First-principles data

At the VASP (PBE+U) level, the lithium–oxygen complex in Al9Ga27N36 shows an energy of the defect level above the VB edge of 1.065 eV, an Eb (hole capture) of 0.134 eV, a log₁₀ of the hole capture coefficient Cp of -6.03 cm³/s and a DLTS signal peak temperature Tp of 451 K. According to PBEsol, tetragonal AgRa2O4 in I4/mmm has a cell volume per atom of 16.7 Å³/atom.